DFT results

formula & functional & heat capacity at constant volume (50 K) [J/(mol K)] & heat capacity at constant volume (100 K) [J/(mol K)] & heat capacity at constant volume (200 K) [J/(mol K)] & heat capacity at constant volume (298 K) [J/(mol K)] & heat capacity at constant volume (600 K) [J/(mol K)] & heat capacity at constant volume (1000 K) [J/(mol K)] \\
\hline
L12 MnPt$_{3}$ & DFT (r2SCAN) & 35.2 & 71.2 & 91.2 & 95.6 & 98.8 & 99.2 \\